{"compound": "BiCl2CuS", "space_group": "Cmcm", "method": "r²SCAN+D3(BJ)", "unit-cell volume [Å³]": 426.6, "number of formula units Z": 4}
{"compound": "Al2GaZn9", "space_group": "P-1", "method": "PET-OMat-S (machine-learned potential)", "unit-cell volume (12 atoms) [Å³]": 190.3}
{"compound": "In2Mg6N", "space_group": "Fm-3m", "method": "hybrid DFT (HSE06)", "unit cell volume [Å³]": 697.2, "number of formula units Z": 4}
{"compound": "ScTi2Pd2In3", "space_group": "Amm2", "method": "DFT (r2SCAN)", "cell volume (16 atoms) [Å³]": 300.8}
{"compound": "AlInN4Sc2", "space_group": "P4/mmm", "method": "vdW-DF-cx", "unit-cell volume [Å³]": 89.22, "number of formula units Z": 1, "volume per atom [Å³]": 11.15}
{"compound": "Be2BiI", "space_group": "P3m1", "method": "PBE+D3(BJ)", "unit cell volume [Å³]": 100.7, "number of atoms in the cell": 4}
{"compound": "MgTiHgGa", "space_group": "Pmmm", "method": "rMS-RPBEl", "unit cell volume [Å³]": 71.92, "number of formula units Z": 1, "volume per atom [Å³]": 17.98}
{"compound": "chalcopyrite MgN2Si", "method": "LAK", "unit cell volume (16 atoms) [Å³]": 169.6, "volume per atom [Å³]": 10.60}
{"compound": "half-Heusler AsHfIr", "method": "DFT-PBE", "cell volume (12 atoms) [Å³]": 231.6}
{"compound": "GaO3Sc", "space_group": "Pnma", "method": "DFT (r2SCAN)", "unit cell volume (Z = 4) [Å³]": 200.2}
{"compound": "NiMnSb2O6", "space_group": "R3", "method": "DFT-PBE", "volume of the conventional unit cell (hexagonal axes) [Å³]": 366.6, "number of formula units Z": 3}
{"compound": "CrTi2", "space_group": "Cmcm", "method": "SevenNet-l3i5 (machine-learned potential)", "cell volume [Å³]": 179.0, "number of atoms in the cell": 12}
{"compound": "Hf3Ir2Pt13Sn2", "space_group": "P2/m", "method": "DFT-PBE", "unit cell volume [Å³]": 328.8, "number of formula units Z": 1}
{"compound": "AgAu4Pt2", "space_group": "P1", "method": "DFT (r2SCAN)", "conventional cell volume (14 atoms) [Å³]": 234.4, "volume per atom [Å³]": 16.74}
{"compound": "CrTl", "space_group": "Fd-3m", "method": "HISS", "unit cell volume (16 atoms) [Å³]": 359.5}
{"compound": "Ir3Ni", "space_group": "Pm-3m", "method": "hybrid DFT (HSE06)", "remark": "doubtful", "cell volume V (4 atoms) [Å³]": 53.96}
{"compound": "GeTeTl2", "space_group": "I-42d", "method": "PET-OMat-S (machine-learned potential)", "volume of the conventional unit cell [Å³]": 590.9, "number of formula units Z": 4}
{"compound": "Sn2Ge2SSe3", "space_group": "R-3m", "method": "PET-MAD-S 1.6 (machine-learned potential)", "conventional cell volume (hexagonal axes) [Å³]": 580.0, "number of formula units Z": 3, "volume per atom [Å³]": 24.16}
{"compound": "o-BH4Li", "method": "PET-OMATPES (a learned potential that was trained on r²SCAN), at its own relaxed structure and not DFT's", "unit cell volume (Z = 4) [Å³]": 201.8}
{"compound": "F6KMnRb", "space_group": "F-43m", "method": "r²SCAN+U", "unit-cell volume [Å³]": 576.0, "number of formula units Z": 4, "volume per atom [Å³]": 16.00}
{"compound": "MnFeSiO4", "space_group": "P212121", "method": "PBE+U", "volume of the conventional unit cell (Z = 4) [Å³]": 327.3, "volume per atom [Å³]": 11.69}
{"compound": "Sr4RhAu", "space_group": "P4/mmm", "method": "DFT-PBEsol", "cell volume V [Å³]": 198.3, "number of formula units Z": 1}
{"compound": "L12 FePt3", "space_group": "Pm-3m", "method": "DFT (r2SCAN)", "cell volume V (Z = 1) [Å³]": 58.60}
{"compound": "SrW4Ge", "space_group": "Pmm2", "method": "DFT (r2SCAN)", "conventional cell volume [Å³]": 1602, "number of atoms in the cell": 78, "volume per atom [Å³]": 20.54}
{"compound": "Ga2GeS", "space_group": "I-42d", "method": "DFT (r2SCAN)", "unit cell volume [Å³]": 353.0, "number of atoms in the cell": 16}
{"compound": "LaSn", "space_group": "Pm-3m", "method": "hybrid DFT (HSE06)", "unit cell volume [Å³]": 62.18, "number of formula units Z": 1}
{"compound": "Ag5Pt", "space_group": "Pmmm", "method": "DFT-PBEsol", "unit-cell volume [Å³]": 97.69, "number of formula units Z": 1}
{"compound": "ZrWTa2C4", "space_group": "P-1", "method": "DFT-PBEsol", "remark": "doubtful: it relaxed to a cell whose proportions differ from the given one's by over 8%", "cell volume V (Z = 1) [Å³]": 88.88}
{"compound": "GaInLa3Pt3Sn", "space_group": "Pm", "method": "BEEF-vdW", "volume of the unit cell [Å³]": 215.7, "number of formula units Z": 1}
{"compound": "CsNaSe", "space_group": "P-6m2", "method": "DFT (r2SCAN)", "conventional cell volume (Z = 1) [Å³]": 108.3}
{"compound": "LaOs2Si2", "space_group": "I4/mmm", "method": "r²SCAN+rVV10", "unit cell volume [Å³]": 177.7, "number of atoms in the cell": 10, "volume per atom [Å³]": 17.77}
{"compound": "Ba3CoN2O", "space_group": "P4/mmm", "method": "hybrid DFT (HSE06)", "unit cell volume (Z = 1) [Å³]": 152.3}